At the optB86b-vdW level, rhombohedral In2Al3As2Sb3 in #160 shows a unit cell volume (hexagonal axes) of 882.8 Å³ and a number of formula units Z of 3.

According to HSE06, monoclinic MgSnZn2Te4 in #12 has a unit cell volume of 418.7 Å³ and a number of atoms in the cell of 16.